## BaGa₄Se₇ (BGSe) (space group Pc, monoclinic)
r2SCAN and r2SCAN+rVV10 results
static dielectric constant κ: 13.3

## GaInScYN₄ (space group Pm, monoclinic)
PBEsol results
static dielectric constant κ: 13.1